Simulation summary

## L12 Ag3Au in Pm-3m
r²SCAN results
interband ε2 (3 eV): 3.2
interband ε2 (5 eV): 4.3

## Fm-3m CaO(100) on P4/nmm BiOF(001)
r²SCAN+rVV10 with HSE06 band edges results
valence offset (film less substrate): 1.15 eV
conduction offset (film less substrate): 2.26 eV

## rhombohedral cobalt orthogermanate in R-3m
r²SCAN+U results
formation energy: -1.59 eV/atom

## hexagonal Ti(0001) on orthorhombic MgNb2O6(100)
r²SCAN+rVV10 results
shortest distance across: 2.06 Å
interface dipole: 2.68 eV

## monoclinic CuSi2P3 in Cc
r²SCAN results
elastic constant (C11): 210 GPa
elastic constant (C12): 60.9 GPa
elastic constant (C13): 49.3 GPa
elastic constant (C22): 208 GPa
elastic constant (C23): 48.9 GPa
elastic constant (C33): 215 GPa

## triclinic BiAlBr6 in P-1, holes
HSE06 + SOC results
Seebeck coefficient at 900 K (doping 1e+18 per cm³): 787 μV/K
Seebeck coefficient at 900 K (doping 1e+19 per cm³): 588 μV/K
Seebeck coefficient at 900 K (doping 1e+20 per cm³): 390 μV/K
Seebeck coefficient at 900 K (doping 1e+21 per cm³): 193 μV/K

## tetragonal ytterbium dicarbide
r²SCAN results
unscreened plasma energy of free electrons: 2.89 eV
least unscreened plasma energy over polarisations: 2.63 eV
lowest plasmon: 15.62 eV
plasmonic quality −ε1/ε2 at 633 nm: 0.37
sunlight absorbed by an opaque piece: 58 %
daylight through a 10 nm film: 68 %

## monoclinic K3LaU2Te6 in C2/m
r²SCAN+rVV10 results
sizes of spin moments (with spin-orbit coupling, U): 2.65 μB

## tetragonal PrBi2O4I in P4/mmm
r²SCAN results
elastic constant (C11): 157 GPa
elastic constant (C12): 73.5 GPa
elastic constant (C13): 32.0 GPa
elastic constant (C33): 78.0 GPa
elastic constant (C44): 23.7 GPa
elastic constant (C66): 70.5 GPa

## orthorhombic C20H18S2 in Cmc21
r²SCAN+rVV10 results
mean electron effective mass: 3.80 m_e

## hexagonal Zr2Te in P63/mmc
HSE results
elastic constant C33: 227.9 GPa
elastic constant C44: 79.03 GPa
Poisson's ratio (Hill average): 0.256
longitudinal speed of sound in a polycrystal: 5.047 km/s
transverse speed of sound in a polycrystal: 2.892 km/s
elastic Debye temperature: 331.1 K

## monoclinic Zn2MnSe3 in Cc, at 300 kelvin
r²SCAN results
median free path (heat carriers): 170 nm
median speed (heat carriers): 2.2 km/s
median lifetime (heat carriers): 72 ps

## rhombohedral Be10O7N2 in R3m, temperature: 300, grain: 20
GGA-PBEsol results
lattice thermal conductivity in its best direction at 300 K by the Boltzmann equation in PBEsol: 132.73 W/(m K)
mean lattice thermal conductivity with one isotope of each element at 300 K by the Boltzmann equation in PBEsol: 108.15 W/(m K)
share of the heat-carrying phonons' scattering that is by four-phonon collisions at 300 K by the Boltzmann equation in PBEsol: 3.8 %
free path beyond which half of the heat is carried at 300 K by the Boltzmann equation in PBEsol: 54.5 nm
lattice thermal conductivity along a at 300 K by the Boltzmann equation in PBEsol: 132.73 W/(m K)
lattice thermal conductivity along b at 300 K by the Boltzmann equation in PBEsol: 132.73 W/(m K)

## rhombohedral La2IrBr in R-3m
r²SCAN+rVV10 results
interband ε2 (3 eV): 9.6
interband ε2 (5 eV): 8.1

## monoclinic Ag2CdSiSe2S2 in C2
HSE06 + SOC results
undoped conductivity over relaxation time (best conducting, 900 K): 0.00019 ×10¹⁸ per Ω m s
undoped conductivity over relaxation time (second, 900 K): 0.00018 ×10¹⁸ per Ω m s
undoped conductivity over relaxation time (third, 900 K): 0.00014 ×10¹⁸ per Ω m s

## LaY2ZrO in P4/mmm
r²SCAN results
formation energy: -1.17 eV/atom

## Ba2OHI, (100) film, film thickness ~12 Å, plane indexed on the ordered lattice, Ca replacing the outermost Ba atoms
GGA-PBEsol results
electron affinity: 1.91 eV

## monoclinic C5H8AgBrN2 in C2/c
r²SCAN+rVV10 results
calculated least direct gap: 3.11 eV

## monoclinic AgAuO2 in P21/c
the RPA on formation and cohesion (on r²SCAN's orbitals) results
formation energy by the RPA: -0.13 eV per atom
cohesive energy by the RPA: 2.86 eV per atom

## rhombohedral Sr6InCr(BO3)6 in R-3, at 300 kelvin
r²SCAN+U results
frequency below which heat is carried in 100 nm grains (50%): 61 cm-1
frequency below which heat is carried in 100 nm grains (90%): 158 cm-1

## tetragonal BaMgPt2In in I-4m2, Cd_In center, 1-in-5 replacement
LDA results
remark: doubtful: it includes the strain energy of another functional's geometry
substitution energy: 0.42 eV

## monoclinic C2H5N3OS in P21/c
HSE results
calculated band gap: 4.87 eV

## orthorhombic LaCuO3 in Pbcm
r²SCAN results
elastic constant (C44): 58.1 GPa
elastic constant (C55): 42.2 GPa
elastic constant (C66): 51.7 GPa

## hexagonal Ta2GaC(0001) on cubic TaN(100), coincidence cell 2
r²SCAN+rVV10 results
work of separation: 3.67 J/m²
shortest distance across: 2.17 Å
contact potential: 1.93 eV

## hexagonal Sc2Ni3Si in P63/mmc
r²SCAN results
mean Bader basin volume (Sc): 10.5 Å³
mean Bader basin volume (Ni): 14.9 Å³
mean Bader basin volume (Si): 15.9 Å³

## rhombohedral Ta2CAs in R3m
GGA-PBEsol results
resistivity times mean free path, ρλ (mean over directions): 10.03 10⁻¹⁶ Ω m²
resistivity times mean free path, ρλ (in the basal plane): 10.39 10⁻¹⁶ Ω m²
resistivity times mean free path, ρλ (along c): 9.364 10⁻¹⁶ Ω m²
Poisson's ratio (Hill average): 0.268
longitudinal speed of sound in a polycrystal: 5.533 km/s
transverse speed of sound in a polycrystal: 3.116 km/s

## monoclinic cesium trichlorochromate(II) in C2/c
r²SCAN+U+rVV10 and HSE06 results
electronic permittivity: 2.96
ionic permittivity: 3.43
refractive index: 1.72
birefringence: 0.075
reflectance below the gap: 0.070
electronic polarisability: 12.9 Å³ per formula unit

## monoclinic Ba2V4Te3O18 in C2/c
revPBE+D3 results
calculated least direct gap: 2.89 eV

## tetragonal La2Pt4AlSi3 in P-4m2, (103) face
r²SCAN results
surface energy: 1.33 J/m2

## monoclinic La6PSe2S3 in C2/m
r²SCAN+rVV10 results
states at the Fermi level: 0.50 per eV per atom

## KFe2PdI8 in P-1
r²SCAN+U+rVV10 results
volume: 36.8 Å³/atom

## hexagonal YHf3N4 in P63/mmc, (10-16) face
r²SCAN results
work function: 3.13 eV